* tetragonal VNi2Pd (space group P4/mmm, No. 123): PBEsol+DMFT Sommerfeld coefficient 56.80 mJ/(mol K²)
* monoclinic ScNiPd (space group C2/m, No. 12): r²SCAN formation energy relative to the convex hull 102 meV per atom, atomisation energy per atom 4.86 eV per atom, N(EF) 0.40 per eV per atom, unrenormalized Sommerfeld coefficient γ0 2.85 mJ/(mol K²), mass density 7.78 g/cc
* hexagonal HfTiP (space group P-62m, No. 189): PBEsol+DMFT Sommerfeld coefficient 5.667 mJ/(mol K²)
* orthorhombic Ti3MoCo2Si2Ge (space group Ima2, No. 46): PBEsol+DMFT Sommerfeld coefficient 17.460 mJ/(mol K²)
* monoclinic K4PdPtAs2 (space group C2/m, No. 12): r2SCAN+rVV10 formation energy relative to the convex hull 0.0 meV per atom, atomisation energy per atom 3.07 eV per atom, N(EF) 0.29 per eV per atom, unrenormalized Sommerfeld coefficient γ0 5.44 mJ/(mol K²), mass density 4.69 g/cc, formation enthalpy with spin-orbit coupling -0.513 eV per atom
* rhombohedral Mg12Ga6Al (space group R-3, No. 148): r²SCAN formation energy relative to the convex hull 88 meV per atom, atomisation energy per atom 2.22 eV per atom, N(EF) 0.36 per eV per atom, unrenormalized Sommerfeld coefficient γ0 16.1 mJ/(mol K²), mass density 3.28 g/cc
* Pd3Ag13 (space group Amm2): r²SCAN formation energy relative to the convex hull 5 meV per atom, atomisation energy per atom 3.15 eV per atom, N(EF) 0.27 per eV per atom, unrenormalized Sommerfeld coefficient γ0 10.1 mJ/(mol K²), mass density 10.67 g/cc
* rhombohedral K2Ba5F12 (space group R-3m, No. 166): r2SCAN+rVV10, harmonic, at constant volume CV(298 K) from r2SCAN harmonic phonons 441 J/(mol K)
* trigonal CoAu3Al4 (space group P-3m1, No. 164): PBEsol+DMFT Sommerfeld coefficient 11.376 mJ/(mol K²)
* hexagonal Mg4RuIrGe2 (space group P-6m2, No. 187): r²SCAN formation energy relative to the convex hull 27 meV per atom, atomisation energy per atom 3.89 eV per atom, N(EF) 0.51 per eV per atom, unrenormalized Sommerfeld coefficient γ0 9.68 mJ/(mol K²), mass density 6.40 g/cc, formation enthalpy with spin-orbit coupling -0.385 eV per atom
* orthorhombic HfCoZn (space group Cmcm, No. 63): PBEsol+DMFT Sommerfeld coefficient 4.233 mJ/(mol K²)
* Y2CF2 (space group P-3m1): r²SCAN Cv(50 K) 15.0 J/(mol K), Cv(100 K) 50.0 J/(mol K), Cv(200 K) 90.5 J/(mol K), Cv(298 K) 106.5 J/(mol K), Cv(600 K) 119.5 J/(mol K), Cv(1000 K) 123.0 J/(mol K)
* monoclinic SrZnGa (space group C2/m, No. 12): r²SCAN formation energy relative to the convex hull 7 meV per atom, atomisation energy per atom 2.45 eV per atom, N(EF) 0.48 per eV per atom, unrenormalized Sommerfeld coefficient γ0 3.39 mJ/(mol K²), mass density 5.24 g/cc
* Ti6CoSe2 (space group P-62m), (10-10) surface, 5.9 Å film: PBEsol+DMFT Sommerfeld coefficient 46.305 mJ/(mol K²)
* Ti2In2N (space group R-3m): PBEsol+DMFT Sommerfeld coefficient 7.970 mJ/(mol K²)
* rhombohedral Sc4Rh2Ir (space group R-3m, No. 166): r²SCAN formation energy relative to the convex hull 78 meV per atom, atomisation energy per atom 5.78 eV per atom, N(EF) 0.64 per eV per atom, unrenormalized Sommerfeld coefficient γ0 10.64 mJ/(mol K²), mass density 7.36 g/cc, formation enthalpy with spin-orbit coupling -0.898 eV per atom